Simulation summary

crystal & symmetry & theory & mean ε2 over 800–2500 nm (interband only, no Drude term) \\
\hline
orthorhombic Y$_{3}$Zn$_{3}$Al$_{8}$ & Immm & r2SCAN meta-GGA & 47 \\
monoclinic La$_{6}$SiP$_{2}$S$_{3}$ & C2/m & r²SCAN+rVV10 & 3.4 \\
orthorhombic La$_{2}$Zn$_{5}$Ga$_{3}$ & Ibam & r2SCAN meta-GGA & 27 \\
monoclinic Sr$_{2}$Pd$_{6}$P & C2/m & r2SCAN meta-GGA & 28 \\
orthorhombic ScMoGa & Imma & r2SCAN meta-GGA & 35 \\
ScTaFe2 & P4/mmm & r2SCAN meta-GGA & 30 \\
orthorhombic IrPt$_{5}$ & Cmmm & r2SCAN meta-GGA & 67 \\
monoclinic ordered SrGe$_{0.5}$Si$_{0.5}$ & P2$_{1}$/m & r2SCAN meta-GGA & 8.5 \\
La2Pd3PtAs4 & P-4m2 & r2SCAN meta-GGA & 34 \\
tetragonal ZrSiTe & P4/nmm & r²SCAN+rVV10 & 14 \\
tetragonal Mg$_{2}$RhAl$_{4}$Ge$_{2}$ & I4/mmm & r2SCAN meta-GGA & 13 \\
hexagonal MoNi$_{3}$Pt$_{3}$ & P6$_{3}$/m & r2SCAN meta-GGA & 83 \\